HSE06 + spin-orbit coupling predicts that free carriers (electrons) in InGeS$_{3}$ [P$\bar{3}$1m] has a highest power factor over relaxation time (300 K) of 1.9 ×10¹⁰ W/(m K² s), a highest power factor over relaxation time (600 K) of 5.1 ×10¹⁰ W/(m K² s) and a highest power factor over relaxation time (900 K) of 9.3 ×10¹⁰ W/(m K² s).
HSE gives DyMoB$_{4}$ [Pbam] a undoped Seebeck coefficient (300 K) of 3 μV/K, a undoped Seebeck coefficient (600 K) of -17 μV/K and a undoped Seebeck coefficient (900 K) of -27 μV/K.
r²SCAN gives Mn$_{2}$Ni$_{9}$As [P4/mmm] a bulk modulus of 189 GPa.
r²SCAN + spin-orbit coupling predicts that Cs$_{3}$GaP$_{2}$ [P2$_{1}$/c] has a valence spin splitting of 0.00 meV, a valence spin splitting coefficient α of 0.00 eV Å, a conduction spin splitting of 0.00 meV and a conduction spin splitting coefficient α of 0.00 eV Å.